| compound | symmetry | case | functional | remark | result |
|---|---|---|---|---|---|
| SrSc2Te4 | Pnma | - | DFT-r2SCAN | - | max. principal κ$_L$ (300 K, BTE, r2SCAN) 2.70 W m⁻¹ K⁻¹ |
| KYS2 | R-3m | - | r2SCAN+rVV10 | - | rms displacement of K along c at 298 K 0.107 angstrom; r.m.s. amplitude of thermal vibration of K transverse to the c-axis at T = 298 K 0.123 angstrom; rms displacement of Y along c at 298 K 0.093 angstrom; r.m.s. amplitude of thermal vibration of Y transverse to the c-axis at T = 298 K 0.080 angstrom; rms displacement of S along c at 298 K 0.092 angstrom; r.m.s. amplitude of thermal vibration of S transverse to the c-axis at T = 298 K 0.089 angstrom |
| La$_5$PtSb$_2$ | Pbam | - | r2SCAN+rVV10 | - | ΔE$_f$ -1.14 eV/atom |
| TaMo | Pm-3m | (211) surface | DFT-r2SCAN | - | surface energy σ 3.22 J/m2 |
| BaNi$_5$Ge$_2$ | Immm | - | DFT-r2SCAN | - | mean Bader atomic volume of barium 22.8 Å^3; mean Bader atomic volume of nickel 14.0 Å^3; mean Bader atomic volume of germanium 15.3 Å^3 |
| Rb$_2$GdThO$_3$N | Pm | - | r2SCAN+U ΔSCF, scaled to measurement | - | predicted lowest Ce³⁺ 4f → 5d excitation energy 2.14 eV |
| Sc$_4$Fe$_3$Al$_{16}$ | P4/mmm | - | DFT-r2SCAN | - | net magnetization 0.00 μB per atom |
| BaSrPBr | R3m | - | r2SCAN+rVV10 | - | atomic volume 34.0 Å^3/atom |
| Sr$_3$CaY$_3$Te$_8$ | R$\bar{3}$m | - | r2SCAN+rVV10 | - | mean Bader atomic volume of strontium 20.3 Å^3; mean Bader atomic volume of calcium 14.6 Å^3; mean Bader atomic volume of yttrium 16.9 Å^3; mean Bader atomic volume of tellurium 48.6 Å^3 |
| YLuPAsO8 | I-4m2 | on the lattice of YLuVAsO8 | DFT-PBEsol | without LO-TO splitting | maximum zone-center phonon frequency (no LO-TO splitting) 990 cm⁻¹ |
| Sr$_2$ZnGa$_3$Ge$_4$ | P$\bar{4}$m2 | - | DFT-r2SCAN | - | principal EFG component V$_{zz}$ at the Sr site 0.05 ×10²¹ V/m²; η of the EFG at Sr 0.19; Sr quadrupolar coupling magnitude 0.365 MHz; maximum strontium nuclear quadrupole resonance (NQR) frequency 0.061 MHz; principal EFG component V$_{zz}$ at the Zn site -0.67 ×10²¹ V/m²; η of the EFG at Zn 0.00 |
| Ti$_4$Nb$_4$Ru | Fmmm | - | DFT-r2SCAN | - | titanium 3d density of states at the Fermi energy per eV per titanium atom 1.37; niobium 4d density of states at the Fermi energy per eV per niobium atom 0.90; ruthenium 4d density of states at the Fermi energy per eV per ruthenium atom 0.27 |
| Nb$_5$W$_3$ | P4/mmm | - | DFT-r2SCAN | - | intrinsic resistivity at 300 K 10.3 μΩ-cm |
| Rb$_3$Ce$_3$ZrSe$_8$ | R$\bar{3}$m | - | r2SCAN+rVV10 | - | atomic volume 33.7 Å^3/atom |
| La$_5$Pb$_3$P | P6$_3$/mcm | - | DFT-r2SCAN | - | DOS-weighted average of E − E$_F$ over occupied Pb 6p states -1.30 eV; number of 3p electrons per phosphorus atom in filled states 3.7; DOS-weighted average of E − E$_F$ over occupied P 3p states -2.49 eV |
| amorphous Si0.9Al0.1O1.95 on GaN | - | - | r2SCAN with hybrid band edges | a learned potential made the glass; this method failed a lab check: barrier for electrons | electron tunneling barrier 4.37 eV |
| zavaritskite (BiOF) | P4/nmm | electrons | HSE06 + SOC | - | Seebeck coefficient at 900 K and a carrier concentration of 1e+18 cm⁻³ -582 μV/K; Seebeck coefficient at 900 K and a carrier concentration of 1e+19 cm⁻³ -385 μV/K; Seebeck coefficient at 900 K and a carrier concentration of 1e+20 cm⁻³ -197 μV/K; Seebeck coefficient at 900 K and a carrier concentration of 1e+21 cm⁻³ -81 μV/K |
| Cd$_6$S$_5$Se | R3m | at 2 GPa | DFT-PBEsol | - | conduction-band effective mass 0.10 m₀ |
| Ba$_2$GaHP$_4$O$_{14}$ | P$\bar{1}$ | p-type conduction | r2SCAN + SOC | - | Seebeck coefficient at 600 K and a carrier concentration of 1e+18 cm⁻³ 773 μV/K; Seebeck coefficient at 600 K and a carrier concentration of 1e+19 cm⁻³ 574 μV/K; Seebeck coefficient at 600 K and a carrier concentration of 1e+20 cm⁻³ 376 μV/K; Seebeck coefficient at 600 K and a carrier concentration of 1e+21 cm⁻³ 178 μV/K |
| C$_2$H$_6$Te$_6$ | P2$_1$/c | - | r2SCAN+D3(BJ)-ATM | - | atomic volume 21.7 Å^3/atom |
| BiGaO2S | P4mm | - | DFT-r2SCAN | - | B/G ratio 2.39; longitudinal elastic wave velocity (v$_l$) 4.90 km s⁻¹; sound velocity v$_T$ (shear mode) 2.54 km s⁻¹; average sound velocity 2.84 km s⁻¹; Debye temperature (Θ$_D$) 335 K; κ$_{min}$ 0.87 W m⁻¹ K⁻¹ |
| Ti2WCu | Fm-3m | - | EAM (force field) | - | longitudinal sound velocity v$_l$ (polycrystalline) 4.972 km s⁻¹; polycrystalline transverse sound velocity 2.401 km s⁻¹; elastic-constant Debye temperature T$_D$ 318.7 K |
| amorphous La2Hf2O7 | - | Ti on Hf's site, mean over sites | DFT-HSE06 | this method failed its lab check; a learned potential made the glass; only 3 of 6 sites gave a value | effective correlation energy U for charge state -1 0.89 eV |
| CaLaSi$_3$ | Cmcm | - | DFT-r2SCAN | - | elastic constant C$_{11}$ 127 GPa; elastic constant C$_{12}$ 38.7 GPa; elastic constant C$_{13}$ 45.7 GPa; elastic constant C$_{22}$ 134 GPa; elastic constant C$_{23}$ 48.1 GPa; elastic constant C$_{33}$ 133 GPa |